DFT results

With DFT (LDA), we obtain for GeS2 (I-42d, tetragonal) (remark: doubtful: it relaxed to a cell whose proportions differ from the given one's by over 8%) a unit cell volume of 263.1 Å³, a number of formula units Z of 4 and a volume per atom of 21.92 Å³.
Calculations on CuPt-ordered GaAlAs2 (R3m) with DFT (PBE) yield a unit cell volume (hexagonal axes) of 286.2 Å³ and a number of atoms in the cell of 12.
Calculations on Ti3B2O (C2/m, monoclinic) with DFT (PBEsol) yield a unit cell volume (Z = 4) of 252.5 Å³ and a volume per atom of 10.52 Å³.
Calculations on CsZnAs (P63/mmc, hexagonal) with DFT (r2SCAN) yield a unit cell volume (Z = 2) of 184.6 Å³.
Calculations on RbAlSiO4 (P63, hexagonal) with DFT (PBE) yield a unit cell volume of 219.4 Å³ and a number of atoms in the cell of 14.
With DFT (LDA), we obtain for Mg15BeO16 (F-43m, cubic) a unit cell volume (128 atoms) of 1156 Å³ and a volume per atom of 9.030 Å³.
With DFT (r2SCAN), we obtain for Ba2CuRuO6 (P4/mmm, tetragonal) a unit cell volume (10 atoms) of 131.2 Å³.
With DFT (r2SCAN), we obtain for SrIr2Ge (R-3m) a unit cell volume (hexagonal axes) of 663.5 Å³ and a number of formula units Z of 9.
Calculations on BaMg14Ga (Amm2, orthorhombic) with DFT (LDA) yield a unit cell volume of 742.1 Å³ and a number of atoms in the cell of 32.
Calculations on K16PdTi15S40 (P1, triclinic) with r²SCANh yield a unit cell volume (72 atoms) of 1839 Å³.
With DFT (r2SCAN), we obtain for ScZr6Zn (Amm2, orthorhombic) a unit cell volume of 357.4 Å³ and a number of formula units Z of 2.
Calculations on Hf2ZrC2N (Cm) with DFT (PBEsol) yield a unit cell volume of 290.9 Å³, a number of formula units Z of 4 and a volume per atom of 12.12 Å³.
Calculations on BaSrGe (F-43m, cubic) with DFT (r2SCAN) yield a unit cell volume (12 atoms) of 486.0 Å³ and a volume per atom of 40.50 Å³.
With mBEEF, we obtain for Ta3Au (P4/mmm, tetragonal) a unit cell volume of 68.56 Å³ and a number of formula units Z of 1.
Calculations on VCr7 (I4/mmm) with DFT (PBEsol) yield a unit cell volume (16 atoms) of 181.2 Å³.
With DFT (PBE), we obtain for YFe4Si (P6/mmm, hexagonal) a unit cell volume (12 atoms) of 173.3 Å³.
Calculations on Si2OS3 (P2/c, monoclinic) with r²SCAN+rVV10 yield a unit cell volume of 270.0 Å³ and a number of formula units Z of 2.
With CHGNet 0.3.0 (machine-learned potential), we obtain for BaNi2N2O8 (R-3, rhombohedral) a unit cell volume (hexagonal axes, 39 atoms) of 443.4 Å³ and a volume per atom of 11.37 Å³.
Calculations on HfZr2TiO8 (I-42m) with DFT (PBE) yield a unit cell volume of 269.3 Å³, a number of formula units Z of 2 and a volume per atom of 11.22 Å³.
Calculations on GdMgNi3B (P6/mmm, hexagonal) with r²SCAN+rVV10 yield a unit cell volume of 163.0 Å³, a number of formula units Z of 2 and a volume per atom of 13.58 Å³.
Calculations on Hf12Te3S (P1, triclinic) with hybrid DFT (HSE06) yield a unit cell volume (16 atoms) of 341.3 Å³.
Calculations on Ge2BiGaS5 (P3m1) with DFT (LDA) yield a unit cell volume of 178.5 Å³ and a number of formula units Z of 1.
Calculations on KNaCl2 (R-3m) with r²SCAN+rVV10 yield a unit cell volume (hexagonal axes) of 306.6 Å³ and a number of formula units Z of 3.
Calculations on Ti2Pt2Ag2InAl (P-4m2) with hybrid DFT (HSE06) yield a unit cell volume (8 atoms) of 130.5 Å³ and a volume per atom of 16.32 Å³.
With MACE-MPA-0 (machine-learned potential), we obtain for Mn3Co3Sn2 (P-4m2, tetragonal) a unit cell volume (Z = 1) of 112.2 Å³.
With DFT (r2SCAN), we obtain for PbZnSSe (R-3m) a unit cell volume (hexagonal axes, Z = 6) of 535.8 Å³ and a volume per atom of 22.32 Å³.
With HSE12s, we obtain for PdNiGe (P4/nmm, tetragonal) a unit cell volume of 79.63 Å³, a number of atoms in the cell of 6 and a volume per atom of 13.27 Å³.
Calculations on Nd2Se2S (Pnma, orthorhombic) with r²SCAN+rVV10 yield a unit cell volume (Z = 4) of 510.0 Å³.
Calculations on AlThSbO6 (P312, trigonal) with DFT (r2SCAN) yield a unit cell volume (9 atoms) of 113.0 Å³.
Calculations on LaAl4C3N (Cm, monoclinic) with DFT (r2SCAN) yield a unit cell volume (18 atoms) of 224.8 Å³ and a volume per atom of 12.49 Å³.
Calculations on AgAsSe2 (R-3m, rhombohedral) with hybrid DFT (HSE06) yield a unit cell volume (hexagonal axes, 12 atoms) of 257.2 Å³.
With BEEF-vdW, we obtain for Zr6SiP2 (P-62m, hexagonal) a unit cell volume of 171.7 Å³ and a number of atoms in the cell of 9.